First-principles data

compound	symmetry	functional	interband imaginary permittivity ε″ at 0.5 eV	interband imaginary permittivity ε″ at 0.75 eV	interband imaginary permittivity ε″ at 1 eV	interband imaginary permittivity ε″ at 1.25 eV	interband imaginary permittivity ε″ at 1.5 eV	interband imaginary permittivity ε″ at 2 eV
monoclinic Ca3Ag2Si4	C2/m, no. 12	r2SCAN	12	11	15	12	10	13
Sr3Pd4Ge4	I-43m	r2SCAN	55	26	19	27	20	16